Computed values

Task: estimate the r2SCAN+rVV10 result for Na3P(0001) (P63/mmc) grown on BaSnO3(100) (Pm-3m).
Answer: W_sep 1.79 J m⁻², shortest distance across the interface 2.28 Å and interfacial dipole -1.90 eV

Task: estimate the r2SCAN+rVV10 result for TiAl3(001) (I4/mmm) grown on ZnS(100) (F-43m), lattice match 2 (remark: this method failed a lab check: work of separation).
Answer: W_sep 1.90 J m⁻²